With r2SCAN+rVV10, we obtain for BiLu2O4Th in No. 123 a smallest eigenvalue of the plasma frequency tensor of 0.10 eV, a solar absorptance α_s (flat surface) of 54 %, a plasmonic figure of merit −ε′/ε″ at 633 nm of 0.00 and a R(633 nm) of 43 %. With r2SCAN meta-GGA, we obtain for Ga4Ti3 in No. 127 a net magnetic moment μ of 0.0 μB/atom.